Computed values

[DFT (r2SCAN)] V4BS8(111) slab in #216: E_surf = 0.5 J m⁻²
[DFT (r2SCAN)] SnAu2Sc2(310) slab in #127: E_surf = 1.2 J m⁻²
[DFT-PBEsol] niobium hemicarbide (Nb2C) in #164, (11-20) facet, film thickness 6.2 Å: E_surf = 3.4 J m⁻²
[BEEF-vdW] Sn2ZnSr(010) slab in #11, film thickness 6.8 Å (remark: doubtful: it includes the strain energy of another functional's geometry): E_surf = 0.5 J m⁻²
[DFT (r2SCAN)] Ca5Al2Sb6 in Pbam, (010) surface: E_surf = 0.7 J m⁻²
[DFT (r2SCAN)] Y5Ge3C in P63/mcm, (10-12) surface: E_surf = 1.1 J m⁻²
[DFT (r2SCAN)] InSrF5(11-2) slab in #15, top layer F, then F and F: E_surf = 0.4 J m⁻²
[DFT (r2SCAN)] Fe3Al2Ge in P63/mmc, (0001) surface: E_surf = 1.8 J m⁻²
[r²SCAN+rVV10] Sc2CoCuSn2 in P3m1, (01-12) surface: E_surf = 1.5 J m⁻²
[DFT (r2SCAN)] Al2La4O9(001) slab in #14: E_surf = 1.1 J m⁻²
[r²SCAN+rVV10] ordered ThMg1.5Cd0.5(10-11) slab in #194: E_surf = 1.2 J m⁻²
[DFT (r2SCAN)] Pt3Ca5(114) slab in #140: E_surf = 0.7 J m⁻²
[DFT (r2SCAN)] Ti5Si4 in Pnma, (301) surface: E_surf = 2.2 J m⁻²
[r²SCAN+rVV10] SiPF7(101) slab in #1: E_surf = 0.1 J m⁻²
[DFT (r2SCAN)] GdP5(10-1) slab in #11, top layer 2 P, then GdP2: E_surf = 0.9 J m⁻²
[r²SCAN+rVV10] ordered Mg0.5Cd0.5Se(112) slab in #115, top layer MgCdSe2, then MgCdSe2: E_surf = 0.6 J m⁻²
[hybrid DFT (HSE06)] WMg3N3(001) slab in #63, film thickness 11.1 Å (remark: doubtful: it includes the strain energy of another functional's geometry): E_surf = 1.1 J m⁻²
[DFT (r2SCAN)] MAB phase manganese aluminium boride(001) slab, top layer half a layer of Mn, then AlB2: E_surf = 2.4 J m⁻²
[DFT (r2SCAN)] NbKTe2(10-14) slab in #194: E_surf = 0.4 J m⁻²
[DFT (r2SCAN)] alpha-Sn in Fd-3m, (110) surface, ending in Sn over Sn: E_surf = 0.7 J m⁻²; vs experimental value: Sn (phase not stated): mean surface energy = 0.68 J/m² (at melting point)
[DFT-PBEsol] TiO2-II in Pbcn, (110) surface, 3.5 Å film: E_surf = 0.7 J m⁻²; vs experimental value: TiO2 (rutile, P42/mnm): mean surface energy = 2.2 J/m² (anhydrous surface)
[DFT (r2SCAN)] ScHf2N in P3m1, (10-15) surface: E_surf = 1.7 J m⁻²
[DFT (r2SCAN)] cadmium orthovanadate (Cd3V2O8) in #26, (102) facet: E_surf = 0.7 J m⁻²
[DFT (r2SCAN)] Re2WHfN6(023) slab in #20 (remark: may be polar): E_surf = 2.4 J m⁻²